compound & space group & case & theory & volume [Å³/atom] \\
\hline
CdLa$_3$O (cadmium lanthanum oxide) & Pm$\bar{3}$m, cubic & +2% axial strain in the [110] direction & HSE06 & 27 \\
AsS$_2$ & C2/m, monoclinic & -1% axial strain in the [010] direction & rev-vdW-DF2 & 23 \\